crystal, space group, method, remark, result
Pb2MgSnTe4, "P4mm, tetragonal", PET-OMat-S (machine-learned potential), -, unit cell volume (8 atoms) 263.5 Å³
Ba2Sb, "P21/c, monoclinic", r2SCAN+rVV10, -, unit cell volume 578.4 Å³; number of formula units Z 4
Mo2TeSe3, "C2/m, monoclinic", r2SCAN+D3(BJ), -, unit cell volume 523.6 Å³; number of formula units Z 4
AgVTe2, R-3m, PET-OMat-S (machine-learned potential), not the ground state, unit cell volume (hexagonal axes) 290.4 Å³; number of atoms in the cell 12
Ta5Cr, "C2/m, monoclinic", r2SCAN+rVV10, -, unit cell volume (Z = 2) 202.2 Å³
IrNi3GeSi3, "Pm, monoclinic", DFT-PBEsol, -, unit cell volume (8 atoms) 102.5 Å³; volume per atom 12.81 Å³
CrMoO6, "P4mm, tetragonal", DFT-PBE, doubtful, unit cell volume (8 atoms) 120.5 Å³
AlGaN2, "P3m1, trigonal", MACE-MPA-0+D3(BJ) (machine-learned potential), -, unit cell volume 43.82 Å³; number of formula units Z 1; volume per atom 10.96 Å³